{"compound": "zinc blende InP", "method": "PBEsol, with HSE06's band energies", "ambipolar mobility [cm²/(V s)]": 420}